Simulation summary

LuSb2O4I in P4/mmm, tetragonal
functional: DFT (r2SCAN)
iodine electric field gradient (V<sub>zz</sub>): 20.8 ×10²¹ V/m²
I quadrupolar asymmetry parameter η<sub>Q</sub>: 0.00
unsigned quadrupole coupling constant (QCC) of I: 345 MHz
highest ν<sub>NQR</sub>(I): 104 MHz

Hf<sub>2</sub>TiN in Immm, no. 71
functional: DFT (r2SCAN)
maximum phonon energy: 78 meV

SnPO4 in C2/m
functional: DFT (r2SCAN)
phosphorus electric field gradient (V<sub>zz</sub>): -3.13 ×10²¹ V/m²
P quadrupolar asymmetry parameter η<sub>Q</sub>: 0.04

MgZnSnF<sub>6</sub> in P312, no. 149, (10-10) surface plane, outermost layer a half-occupied layer of SnF<sub>2</sub>, subsurface Zn, from the bulk band edges
functional: hybrid DFT (HSE06)
surface ionization potential (IP): 6.78 eV